Computed values

| compound | symmetry | method | remark | result |
|---|---|---|---|---|
| FeMg2O6Sb | P2_1/m | r2SCAN+U | - | number of 3d electrons per iron atom in filled states 5.6; VBM-referenced center of mass of the occupied Fe 3d partial DOS -5.58 eV; number of 5s electrons per antimony atom in filled states 0.7; VBM-referenced center of mass of the occupied Sb 5s partial DOS -8.56 eV; number of 5p electrons per antimony atom in filled states 1.1; VBM-referenced center of mass of the occupied Sb 5p partial DOS -5.26 eV |
| O12Pb2V5 | P2/c | HSE06 | - | calculated Eg^dir 3.35 eV; calculated SOC-corrected band gap 3.31 eV |
| Y6CrSi2S14 | P1 | r2SCAN shifted to the HSE06 gap | - | refractive index extrapolated to infinite wavelength 2.50; ε_inf 6.24; n at 589 nm 2.66; double refraction at long wavelengths 0.045; birefringence Δn at 589 nm 0.142; direct absorption edge (α = 1 μm⁻¹) 1.77 eV |
| LaBeThN3 | P21/m | r2SCAN | - | ΔHf -1.52 eV per atom |
| KAuS | Cmcm | r2SCAN+rVV10 | - | mean K Bader volume 20.5 Å3; mean Au Bader volume 29.5 Å3; mean S Bader volume 28.8 Å3 |
| AuGd3O6 | P-1 | r2SCAN | - | vibrational free energy F_vib at T = 50 K 56 meV per atom; vibrational free energy F_vib at T = 100 K 53 meV per atom; vibrational free energy F_vib at T = 200 K 41 meV per atom; vibrational free energy F_vib at T = 298 K 20 meV per atom; vibrational free energy F_vib at T = 600 K -80 meV per atom; vibrational free energy F_vib at T = 1000 K -271 meV per atom |
| F5SrTi | C2/c | PBEsol | without LO-TO splitting | maximum zone-center phonon frequency (no LO-TO splitting) 570 1/cm |
| CsO5PV | P2_12_12_1 | r2SCAN+U | - | n-type DOS effective mass 7.7 m_e; conduction-band effective DOS at 300 K 5.4e+20 cm^-3; E(next same-spin CB) − E(lowest CB) 0.00 eV; separation between the spin-up and spin-down conduction band minima 0.69 eV; hole eff. mass 49 m_e; density of states effective mass of holes 17 m_e |
| C14H13Cl2NO2S | P-1 | r2SCAN+rVV10 | - | mean net atomic charge of C from Bader analysis 0.02 e; mean net atomic charge of H from Bader analysis 0.09 e; mean net atomic charge of O from Bader analysis -1.38 e; mean net atomic charge of N from Bader analysis -1.38 e; mean net atomic charge of S from Bader analysis 3.10 e; mean net atomic charge of Cl from Bader analysis -0.23 e |
| Zn(0001) on Si3N4(10−10) (β-silicon nitride structure) | - | r2SCAN+rVV10 | - | equilibrium interface separation deq 2.22 Å |
| Al4Sc5Zr | P4/mmm | r2SCAN | - | ΔHf -0.38 eV per atom |
| HoTl (110) [Pm-3m] deposited on Ca2Al2O5 (010) [Ima2] | - | r2SCAN+rVV10 | - | shortest film–substrate distance 2.21 Å; interface dipole 0.363 eV |